First-principles data

| compound | space group | functional | unit cell volume (hexagonal axes, Z = 3) [Å³] |
|---|---|---|---|
| Sc₂GeSe | R3̄m | HSE06 | 250.6 |